Calculated properties

ZnAuLaCa [F4̄3m] by r2SCAN => elastic constant (C11) 84.4 GPa, elastic constant (C12) 42.2 GPa, elastic constant (C44) 24.4 GPa
K₃YB₂O₆ [Pnnm] by r2SCAN => bulk over shear modulus 3.74, longitudinal sound speed 5.86 km/s, transverse sound speed 2.60 km/s, mean sound speed 2.94 km/s, Debye temperature 357 K, minimum lattice thermal conductivity 1.0 W/(m K)
AuYBaTe₂Se [Cmcm], positive charge carriers (holes) by r2SCAN+SOC (remark: The undoped crystal's own electrons and holes change the coefficient by 10 μV/K or more up to 10¹⁸ per cm³ at 900 K, and the second set's often at heavier doping and lower temperature too. Those values hang on the gap, and on giving electrons and holes the same relaxation time. r2SCAN usually makes a gap too narrow. HSE06 gives these bands a gap of 1.18 eV) => Seebeck coefficient at 300 K (doping 1e+18 per cm³) 369 μV/K, Seebeck coefficient at 300 K (doping 1e+19 per cm³) 185 μV/K, Seebeck coefficient at 300 K (doping 1e+20 per cm³) 66 μV/K, Seebeck coefficient at 300 K (doping 1e+21 per cm³) 24 μV/K
MnOF [Pm] by HSE06 => calculated gap of one spin 3.02 eV
Mg₁₇Y₂ [R3̄m] by r2SCAN => volume 23.9 Å³/atom
amorphous AlN, Zr on Al's site, mean over sites by HSE06 (remark: this method failed its lab check in oxides; a learned potential made the glass; only 3 of 6 sites gave a value) => effective correlation energy U (charge 0) -0.02 eV
CoTaTi [Fddd] by r2SCAN => field gradient Vzz (Ti) -3.09 ×10²¹ V/m², field gradient's asymmetry (Ti) 0.88, quadrupole coupling size (Ti) 18.4 MHz, highest NQR line (Ti) 3.62 MHz, field gradient Vzz (Ta) 17.7 ×10²¹ V/m², field gradient's asymmetry (Ta) 0.87
Ti2PtCuAl2 [P-6m2], Hf substituting for Ti, 1 in 16 by LDA (remark: doubtful: the cells may differ in a second way, such as a distortion that only some of them made, so their differences needn't come from the stated change) => density of states within about 0.4 eV of the Fermi level 0.723 states/eV per atom